First-principles data

Formula, Symmetry, Functional, Result
Bi1 Sb1 Se1 Te2, Cm, rVV10, cell volume V (30 atoms) 993.7 Å³; volume per atom 33.12 Å³
TiRu3, Pm-3m, r2SCAN-L, cell volume V 56.93 Å³; number of atoms in the cell 4
Ag1 Al4, I4/mmm, PET-OMAD-S (machine-learned potential), cell volume V 161.6 Å³; number of atoms in the cell 10
As1 H1 In1 Na1, P63mc, r²SCAN, cell volume V (Z = 2) 170.2 Å³; volume per atom 21.27 Å³
Mn2CuIn, F-43m, SevenNet-l3i5 (machine-learned potential), cell volume V 237.3 Å³; number of atoms in the cell 16; volume per atom 14.83 Å³
CuAuO2, R-3m, GGA-PBE, "cell volume V (hexagonal axes, Z = 3) 176.6 Å³; volume per atom 14.72 Å³"
V4FeTe4, I4/m, PET-OMat-S (machine-learned potential), cell volume V 366.8 Å³; number of atoms in the cell 18; volume per atom 20.38 Å³
As1 Co2 La1 N1, Cmcm, GGA-PBEsol, cell volume V (Z = 4) 279.3 Å³
Ca1 Mg1 Se2, R3m, MS2, cell volume V (hexagonal axes) 279.8 Å³; number of atoms in the cell 12
Mg8Pt4Pd2ZnAu, P2/m, GGA-PBEsol, cell volume V 252.6 Å³; number of atoms in the cell 16
Ag1 Au4 Ba2 Cd2 Zn1, C222, MACE-MPA-0 (machine-learned potential), cell volume V 510.5 Å³; number of atoms in the cell 20; volume per atom 25.53 Å³
Bi1 Ga1 O4, Cmmm, r²SCAN, cell volume V 141.0 Å³; number of atoms in the cell 12; volume per atom 11.75 Å³